DFT results

crystal, symmetry, system, theory, result
CoLiO₈Se₂, No. 12, -, r2SCAN+U, Curie-Weiss temperature θ_CW -29 K
CdIn₂IrRb, No. 123, -, r2SCAN, minimum iridium–indium bond distance d_min 2.59 Å; minimum iridium–cadmium bond distance d_min 2.68 Å; minimum rubidium–cadmium bond distance d_min 3.66 Å
AsGeLaNi₂, No. 129, -, r2SCAN, shear modulus 62.3 GPa; Young's modulus 160 GPa; Poisson ratio 0.29; density 7.94 g/cm³; B 125 GPa; universal anisotropy index (5G_V/G_R + K_V/K_R − 6) 0.28
CaMg₅Ni₂O₈, No. 139, -, r2SCAN, density 4.34 g/cm³; cohesive energy per atom 5.17 eV per atom
Cd₃Mg₂S₅, No. 160, under 0.5 GPa pressure, r2SCAN, lowest optical-branch frequency at the BZ center (negative for an imaginary mode) 31.10 cm^-1; average high-frequency dielectric constant 4.707; long-wavelength refractive index n_∞ averaged over polarisation directions 2.170; birefringence (n_e − n_o) -0.013
C₁₀H₁₄Cd₂Cl₄CuN₄O₈, No. 2, -, r2SCAN+rVV10, magnetic moment per atom 0.0 μB per atom
F₉Ir₂Ni, No. 150, -, r2SCAN+U, mean Bader charge on nickel atoms 1.56 e; mean Bader charge on iridium atoms 2.00 e; mean Bader charge on fluorine atoms -0.62 e
Zr2TiSSe5, Cm, at 1 GPa, HSE06+D3(BJ), mean atomic volume 22 A^3/atom
Br₅GaSn₂, No. 140, -, HSE06, theoretical E_g^dir 3.04 eV
FeRuSi₈, No. 65, -, r2SCAN, elastic Debye temperature θ_D 577.4 K
B₂GdLi₃O₆, No. 14, temperature: 300 K, r2SCAN, lattice thermal conductivity along the a axis 3.6 W/mK; lattice contribution to the b-axis thermal conductivity 3.2 W/mK; κ_lat (c axis) 2.9 W/mK
CsH₅O₆P₂, No. 15, -, r2SCAN, energy above hull (E_hull) 19 meV/atom; cohesive energy per atom 4.16 eV per atom; density 2.62 g/cm³